First-principles data

Crystal & Space group & Functional & Clean-limit coherence length (r2SCAN) [nm] & Clean-limit London penetration depth (r2SCAN) [nm] & λ_ep⟨(ħω)²⟩ with the r²SCAN functional [meV²] & Allen-Dynes logarithmic average frequency ω_ln calculated with the r2SCAN functional [meV] \\
\hline
praseodymium erbium selenide Pr₂Er₃Se₆ & C2/m, #12 & DFT-r2SCAN & 2359 & 56 & 83 & 12.4 \\